{"compound": "spinel Sc₂MnS₄", "method": "r²SCAN", "degree of cancellation of the positive thermal expansivity contribution by negative-γ phonon modes at T = 300 K (r2SCAN meta-GGA) [%]": 8, "mean linear thermal expansion coefficient at 300 K within the full quasi-harmonic approximation (r2SCAN) [ppm/°C]": 7.8}